Compound; Symmetry; System; Method; Remark; Result
Ag1 Ga1 In1; F-43m; -; r²SCAN; -; "plasma frequency 8.38 eV; Fermi-surface rms average of vF 13.4 ×10⁵ m/s; resistivity–mean free path product (ρλ) 9.61 ×10⁻¹⁶ Ω m²"
Au1 Lu1 Mg1 S3; R3m; -; HSEsol; -; heat of formation -1.49 eV/atom
P in place of Si at the interface of C54-TiSi2(010) on Si(001); -; 0.67×10¹⁴ per cm²; r²SCAN; "a nearly equal site gives another shift; an idealized interface; this method failed its lab check"; change in n-type Schottky barrier height (doped − undoped) 0.00 eV
La1 Pt4 Zn1; Cmmm; -; r²SCAN; -; "La 5d orbital occupancy per atom 2.1; centre of gravity of the occupied La 5d states with respect to the Fermi energy -3.31 eV; La 4f orbital occupancy per atom 0.2; centre of gravity of the occupied La 4f states with respect to the Fermi energy -2.22 eV; Pt 5d orbital occupancy per atom 9.0; centre of gravity of the occupied Pt 5d states with respect to the Fermi energy -3.11 eV"